NaLi2Cu2O4 (space group C2/m) by r2SCAN shifted to the HSE06 gap -> refractive index (589 nm, 47° from c) 1.82, principal refractive index at 589 nm (38° from a) 3.48, refractive index n at 33° from [010] (λ = 589 nm) 4.24